Simulation summary

Formula & Space group & System & Theory & Remark & Result & measured \\
\hline
V2Ni & I4/mcm, no. 140 & - & r2SCAN & - & formation energy -0.1 eV/atom & - \\
wurtzite CdSe & P63mc & interstitial Se, in the growth that favours it most & r2SCAN+rVV10 with HSE06 band edges & - & formation energy ΔE_f with the Fermi level at the center of the bandgap 1.45 eV & - \\
IrCuSi2 & P-3m1 & - & r2SCAN & - & formation energy -0.4 eV/atom & - \\
Ba3Ga2N4 & Pnna & at 600 K & r2SCAN & - & median speed of the phonons responsible for heat conduction along the hardest heat-flow direction 1.5 km s⁻¹; median lifetime of phonons carrying heat along the worst-conducting direction 4.2 ps & - \\
HfZrB4 & P6/mmm & -3% biaxial strain in the (10-10) plane & OFR2 & - & mean atomic volume 10 Å^3/atom & - \\
BiInS2 & P3m1, no. 156 & - & r2SCAN shifted to the HSE06 gap + SOC & - & ordinary-ray index of refraction at a wavelength of 589 nm 4.44; c-axis refractive index at 589 nm 4.32 & - \\
ZrNb2Si2C5 & R3m, no. 160 & - & PBEsol & doubtful: the cell is unstable against strain in DFT & elastic modulus C11 317.3 GPa; elastic modulus C12 116.0 GPa; elastic modulus C13 121.8 GPa; elastic modulus C33 328.4 GPa; elastic modulus C44 -17.22 GPa & - \\
Zn2LaSi2 & P4/mmm, no. 123 & - & PET-OMAD-S (machine-learned potential) & - & elastic modulus C44 30.97 GPa; Voigt-Reuss-Hill Poisson ratio ν_VRH 0.301; isotropic aggregate V_P 4.713 km s⁻¹; polycrystalline transverse sound velocity 2.514 km s⁻¹; θ_D^el 319.1 K & - \\
Dy4GaSbS9 & Aea2 & on the r2SCAN structure & G0W0 from HSE06 & 4f levels left out & theoretical E_g 3.7 eV & band gap = 2.58 eV (orthorhombic) \\
NiCo4Ge2 & R-3m, no. 166 & +1.5% biaxial strain in the (0001) plane & PBEsol & - & magnetic moment 0.3 μB/atom & - \\
CaPb2S3 & C2/m, no. 12 & neutral S vacancy, S-rich & r2SCAN+rVV10 & - & defect formation enthalpy ΔH_f 3.2 eV & - \\
GaN/In0.1875Al0.4375Ga0.375N heterojunction on a (0001) GaN substrate & - & - & HSE06 + SOC & this method failed a lab check: barrier for holes & valence band offset ΔE_v (positive if lower in the second layer) 0.0762 eV & - \\